Calculated properties

crystal & method & remark & result & experimental value \\
\hline
Si0.56Al0.17Ge0.16Zr0.11O1.915 glass & r²SCAN+rVV10 & a learned potential made the glass & dens. 3.025 g/cm³; Young's modulus 75.776 GPa; avg. CN of cations 4.217; mean bond length 1.734 angstrom; E_form -2.848 eV/atom & - \\
bromide of Millon's base (Hg2NBr) & r²SCAN+rVV10 & - & E above hull 391 meV per atom; cohesive energy (E_coh) 1.81 eV/atom; crystallographic density D_x 7.67 g/cm³; E_form (SOC) 0.126 eV/atom & Hg2NBr (phase not stated): formation enthalpy = 15 kcal/mol \\